{"formula": "CaV3O5", "sg": "P21/m", "xc": "r2SCAN+U and HSE06", "static dielectric constant ε0": 44}
{"formula": "Fe4O3F5", "sg": "Cmcm", "xc": "r2SCAN+U and HSE06", "static dielectric constant ε0": 14}
{"formula": "InAl7N8", "sg": "Cm", "xc": "r2SCANh", "static dielectric constant ε0": 8}
{"formula": "chalcopyrite magnesium silicon phosphide", "xc": "r2SCAN", "static dielectric constant ε0": 10}
{"formula": "cesium tetrabromothallate(III) (CsTlBr4)", "sg": "P212121", "xc": "r2SCAN and r2SCAN+rVV10", "static dielectric constant ε0": 7}
{"formula": "alpha-sodium hexafluoroaluminate", "experiment": "static permittivity = 8.1 (cryolite)", "xc": "r2SCAN", "static dielectric constant ε0": 6}
{"formula": "CsTlO2", "sg": "R-3m", "case": "-0.75% biaxial strain in the (0001) plane", "xc": "r2SCAN+D3(BJ)-ATM", "static dielectric constant ε0": 16}
{"formula": "Ca3Ga2N4", "sg": "C2/m", "xc": "r2SCAN", "static dielectric constant ε0": 15}
{"formula": "CBTS (BaCu2SnS4)", "sg": "P3121", "xc": "r2SCAN", "static dielectric constant ε0": 12}
{"formula": "sodium orthovanadate (Na3VO4)", "sg": "P-43m", "xc": "PBEsol", "static dielectric constant ε0": 5}
{"formula": "TlPb2Cl5", "sg": "P21/c", "xc": "r2SCAN and r2SCAN+rVV10", "static dielectric constant ε0": 27}
{"formula": "YBi2O4I", "sg": "P4/mmm", "xc": "r2SCAN", "static dielectric constant ε0": 25}
{"formula": "strontium indium sulfide (SrIn2S4)", "sg": "Cccm", "xc": "r2SCAN and r2SCAN+rVV10", "static dielectric constant ε0": 10}
{"formula": "zinc-blende ZnSe", "sg": "F-43m", "experiment": "static permittivity = 9.2 (300 K)", "xc": "r2SCAN+D3(BJ)-ATM", "static dielectric constant ε0": 9}
{"formula": "sodium indate (NaInO2)", "sg": "R-3m", "xc": "r2SCAN", "static dielectric constant ε0": 10}
{"formula": "Cs2ZrBr6", "sg": "P-3m1", "xc": "PBEsol", "static dielectric constant ε0": 9}